Compound  Symmetry  Method  Result
BiAlSe2  R-3m  r2SCAN+rVV10  cell volume V (hexagonal axes, Z = 3) 297.7 Å³
TiPdSi  P4/nmm  MACE-MPA-0 (machine-learned potential)  cell volume V 93.89 Å³; number of atoms in the cell 6; volume per atom 15.65 Å³
half-Heusler ScPtSb  F-43m  DFT-r2SCAN  unit cell volume (Z = 4) 256.3 Å³; volume per atom 21.36 Å³
rhombohedral scandium iron germanide (ScFe6Ge4)  R-3m  DFT-r2SCAN  unit cell volume (hexagonal axes, Z = 3) 449.1 Å³
FePt  Amm2  DFT-PBEsol  unit cell volume (Z = 6) 161.7 Å³; volume per atom 13.48 Å³
Mg3Cd2ZnSe6  P-4m2  DFT-r2SCAN  unit cell volume 317.4 Å³; number of atoms in the cell 12; volume per atom 26.45 Å³
trigonal magnesium tin nitride (MgSnN2)  P3m1  r2SCAN+D3(BJ)  unit cell volume (4 atoms) 55.53 Å³
orthorhombic AgCu5 intermetallic  Cmmm  DFT-HSE06  volume of the conventional unit cell 155.8 Å³; number of formula units Z 2